Simulation summary

r²SCAN+U predicts that Cr4V2O9 [P-3c1] (300 K) has a κ_L along a in a single 100 nm grain of 12 W/m-K, an intragranular κ_lat along the b axis (grain size 100 nm) of 12 W/m-K and a phonon thermal conductivity in the c direction inside one 100 nm grain of 11 W/m-K.

DFT-r2SCAN predicts that K5Pr4Si4O16F [I-4] (600 K) has a κ_L along a in a single 100 nm grain of 1.1 W/m-K, an intragranular κ_lat along the b axis (grain size 100 nm) of 1.1 W/m-K and a phonon thermal conductivity in the c direction inside one 100 nm grain of 1.4 W/m-K.

r²SCAN+U predicts that Al2V2O7 [C2/c] (300 K) has a κ_L along a in a single 100 nm grain of 4.1 W/m-K, an intragranular κ_lat along the b axis (grain size 100 nm) of 3.9 W/m-K and a phonon thermal conductivity in the c direction inside one 100 nm grain of 3.7 W/m-K.

r²SCAN+rVV10 predicts that NaSrP [P-62m] (600 K) has a κ_L along a in a single 100 nm grain of 1.3 W/m-K, an intragranular κ_lat along the b axis (grain size 100 nm) of 1.3 W/m-K and a phonon thermal conductivity in the c direction inside one 100 nm grain of 1.6 W/m-K.